orthorhombic GaIn2P3 (Immm)
functional: DFT-r2SCAN
density of electronic states g(E) within roughly 0.2 eV on either side of the Fermi level: 0.514 states/eV per atom

rocksalt CZr (Fm-3m), +3% biaxial strain in the (110) plane, other dimensions held
functional: DFT (LDA)
density of electronic states g(E) within roughly 0.2 eV on either side of the Fermi level: 0.158 states/eV per atom
mean magnitude of the group velocity on the Fermi surface: 5.414 10⁵ m/s
ΔE vs. the undeformed cell: 40.05 meV/atom
mean in-plane stress σ∥ (positive = tensile): 15.94 GPa

monoclinic Co2Ni4Pd3 (C2/m)
functional: DFT (LDA)
density of electronic states g(E) within roughly 0.2 eV on either side of the Fermi level: 1.195 states/eV per atom
degree of spin polarisation around EF: -73.24 %
highest spin magnetic moment among all atomic sites: 1.837 Bohr magnetons

TaNbC2 (R3m)
functional: DFT-PBEsol
density of electronic states g(E) within roughly 0.2 eV on either side of the Fermi level: 0.104 states/eV per atom
Hill-averaged shear modulus GH: 216.0 GPa
E_VRH: 529.3 GPa
C11: 583.7 GPa
C12: 162.3 GPa
C13: 183.1 GPa

tetragonal Al2HfZn3 (P4/mmm)
functional: MS2
density of electronic states g(E) within roughly 0.2 eV on either side of the Fermi level: 0.406 states/eV per atom

trigonal SSeTe2Zr2 (P3m1), at 0.5 GPa
functional: HSE06+D3(BJ)
density of electronic states g(E) within roughly 0.2 eV on either side of the Fermi level: 0.123 states/eV per atom

monoclinic Al2GaHf2W (C2/m), +2.25% shear strain between [001] and [010]
functional: DFT-r2SCAN
density of electronic states g(E) within roughly 0.2 eV on either side of the Fermi level: 0.544 states/eV per atom
ΔE vs. the undeformed cell: 2.515 meV/atom
shear stress: 2.081 GPa

tetragonal Al3Au4Ca (P4/mmm), on the lattice of CaMg3Au4
functional: HISS+SOC
density of electronic states g(E) within roughly 0.2 eV on either side of the Fermi level: 0.254 states/eV per atom

orthorhombic N2NbTi (Pmc21)
functional: AM05
density of electronic states g(E) within roughly 0.2 eV on either side of the Fermi level: 0.601 states/eV per atom

tetragonal BiHMgPb (P4/nmm)
functional: vdW-DF3-opt1
density of electronic states g(E) within roughly 0.2 eV on either side of the Fermi level: 0.127 states/eV per atom

trigonal S3Se2Sn3Te (P3m1)
functional: M06-SX
remark: doubtful: the average over energy may be far from the value at the Fermi level itself, and can even change the other way
density of electronic states g(E) within roughly 0.2 eV on either side of the Fermi level: 0.080 states/eV per atom

hexagonal Eu (P63/mmc)
functional: DFT-r2SCAN
density of electronic states g(E) within roughly 0.2 eV on either side of the Fermi level: 1.794 states/eV per atom
mean magnitude of the group velocity on the Fermi surface: 2.681 10⁵ m/s
degree of spin polarisation around EF: 37.97 %
highest spin magnetic moment among all atomic sites: 6.796 Bohr magnetons
expt.: Eu (phase not stated): ordered moment 5.9 μB (for Eu, 4.2 K, neutron diffraction)